Simulation summary

formula & space group & method & field gradient Vzz (Ca) [×10²¹ V/m²] & field gradient's asymmetry (Ca) & quadrupole coupling size (Ca) [MHz] & highest NQR line (Ca) [MHz] & field gradient Vzz (Sb) [×10²¹ V/m²] & field gradient's asymmetry (Sb) \\
\hline
CaAuSb & P63mc & r2SCAN & 0.37 & 0.00 & 0.368 & 0.079 & -13.2 & 0.00 \\